First-principles data

In₂SnI₆ in R3 was studied in r2SCAN+D3(BJ), where its hole mass (harmonic mean over directions) equals 1.165 m_e.

Cd2SnZn2Te5 in Cm (Cm order with 53% unlike pairs) was studied in rev-vdW-DF2 (remark: doubtful), where its hole mass (harmonic mean over directions) equals 0.525 m_e.

Within mBJ, Bi₂Si₂O₇ in Fd3̄m is found to have a hole mass (harmonic mean over directions) of 4.243 m_e.

Within DFT (r2SCAN), Ca3SrTa2O9 in P-3m1 (remark: doubtful) is found to have a hole mass (harmonic mean over directions) of 1.790 m_e.

CsHBr₂ in I4/mcm ([110], [001] shear strain component = +2.25%) was studied in DFT (r2SCAN) (remark: doubtful), where its hole mass (harmonic mean over directions) equals 1.300 m_e.

Ba2SrTa2O8 in R-3m was studied in DFT (PBEsol) (remark: doubtful), where its hole mass (harmonic mean over directions) equals 2.660 m_e.

Within r2SCAN+D3(BJ)-ATM+SOC, ZrSn3SSe7 in P3m1 is found to have a hole mass (harmonic mean over directions) of 0.282 m_e.

Within r2SCAN+rVV10, Co₄P₄SeS₃ in R3 is found to have a hole mass (harmonic mean over directions) of 0.464 m_e and an energy of mixing from CoPS and CoPSe in the P213 structure of 11.47 meV/atom.

tin dioxide in P6₃/mmc was studied in DFT (r2SCAN) (remark: doubtful), where its hole mass (harmonic mean over directions) equals 3.513 m_e.

Within DFT (PBEsol), AsGaO2S in P4mm is found to have a hole mass (harmonic mean over directions) of 0.541 m_e.

Within BEEF-vdW, LuCuO₂ in P6₃/mmc (remark: doubtful) is found to have a hole mass (harmonic mean over directions) of 6.128 m_e.

Within DFT (r2SCAN), YAsO₃ in R3m (remark: doubtful) is found to have a hole mass (harmonic mean over directions) of 2.903 m_e.